According to r2SCAN meta-GGA, Ga₂HfTaN₅ [Pc, monoclinic] has a net moment of 0.00 μB/atom.

According to rev-vdW-DF2, PrFe4P12 [Im-3] (remark: 4f moments left out) has a net moment of 0.00 μB/atom.

At the GGA-PBEsol level, MnCu₈ [I4/mmm, tetragonal] (on the lattice of MnPt8) shows a net moment of 0.47 μB/atom.

At the r2SCAN meta-GGA level, Ti₃B₂ [P4/mbm, tetragonal] shows a net moment of 0.00 μB/atom.

According to SCAN+rVV10, PuIn₃ [Pm-3m, cubic] (remark: not the ground state) has a net moment of 1.47 μB/atom.

At the r²SCAN+rVV10 level, LiLu₂CuSe₄ [Pm, monoclinic] shows a net moment of 0.00 μB/atom.

At the r²SCAN+rVV10 level, SbPO₄ [P2₁/m, monoclinic] shows a net moment of 0.00 μB/atom.

According to HSE06 hybrid DFT, NaBiO₂ [C2/c, monoclinic] has a net moment of 0.00 μB/atom.

At the r2SCAN meta-GGA level, FeSi [Pnma, orthorhombic] shows a net moment of 0.00 μB/atom. In experiments on FeSi (phase not stated), the saturation moment per atom is 0.1 μB (5 K, disordered alloy, per Fe atom, magnetisation measurements).

According to DFT-LDA, PdNi2Al [P4/mmm] (at 2.5 GPa) has a net moment of 0.06 μB/atom.

At the r2SCAN meta-GGA level, Cu₂MnS₃ [Fdd2, orthorhombic] shows a net moment of 0.50 μB/atom.

At the r2SCAN meta-GGA level, MgAlCrS₄ [Imma, orthorhombic] shows a net moment of 0.00 μB/atom.